{"compound": "Bi₂MgMnO₆", "space_group": "No. 146", "method": "r2SCAN+U", "quadrupole coupling size (Mn) [MHz]": 4.08, "highest NQR line (Mn) [MHz]": 1.22}